Task: estimate the DFT-r2SCAN result for monoclinic Cl7CrLiMo (Pc, #7).
Answer: crystallographic density D_x 2.45 g/cm3 and cohesion energy 3.48 eV/atom

Task: estimate the DFT-r2SCAN result for orthorhombic AsCs2Cu (Cmcm, #63).
Answer: crystallographic density D_x 4.80 g/cm3, ΔE vs. competing phases -27 meV atom⁻¹ and cohesion energy 2.46 eV/atom